Computed values

Cs3AuTe2 (No. 167); r2SCAN+rVV10; phonon entropy Sph(50 K): 113.4 J/(mol K); phonon entropy Sph(100 K): 201.0 J/(mol K); phonon entropy Sph(200 K): 299.4 J/(mol K); phonon entropy Sph(298 K): 358.2 J/(mol K); phonon entropy Sph(600 K): 462.0 J/(mol K); phonon entropy Sph(1000 K): 538.2 J/(mol K)